Computed values

r²SCAN+U run on BaCoO₂Cl (Cmcm) finished: ΔH_f = -2.12 eV/atom
r²SCAN run on Ga0.969B0.031N (F-43m), random alloy finished: ΔH_f = -0.64 eV/atom
LDA run on Mg₆PbO₈ (Fm-3m) finished: ΔH_f = -2.57 eV/atom
r²SCAN run on Y₂Ir₃Al (R-3m) finished: ΔH_f = -0.98 eV/atom
SevenNet-l3i5+D3(BJ) (machine-learned potential) run on In4AlPAs4 (Cm) finished: ΔH_f = -0.24 eV/atom
MACE-MPA-0 (machine-learned potential) run on ceria (CeO₂) (Fm-3m) finished: ΔH_f = -3.62 eV/atom; vs experiment: formation enthalpy = -3.766 eV/atom (298 K)
mBEEF run on LuInF₄ (C2/c) (remark: doubtful: it includes the strain energy of another functional's geometry) finished: ΔH_f = -3.45 eV/atom
r²SCAN+rVV10 run on BaSr₂Ge₃S₉ (P-1) finished: ΔH_f = -1.31 eV/atom
r²SCAN run on AgBS2 (P21) finished: ΔH_f = -0.32 eV/atom
r²SCAN run on Y4SiPS2 (P2/m) finished: ΔH_f = -1.88 eV/atom
MACE-MPA-0 (machine-learned potential) run on Au2Sn (I4/mmm) finished: ΔH_f = -0.10 eV/atom
r²SCAN+rVV10 run on Rb₂Cu₂PaTe₄ (C2/m) finished: ΔH_f = -0.89 eV/atom
HSE run on YTlSeTe (P-6m2) finished: ΔH_f = -1.41 eV/atom
TM run on NaSnN (P63mc) (remark: doubtful: it includes the strain energy of another functional's geometry) finished: ΔH_f = -0.21 eV/atom
r²SCAN run on Sn₃CdS₄ (Pm-3m) finished: ΔH_f = -0.45 eV/atom
MACE-MPA-0 (machine-learned potential) run on SnSeS (P3m1) (remark: doubtful: it includes the strain energy of another functional's geometry) finished: ΔH_f = -0.35 eV/atom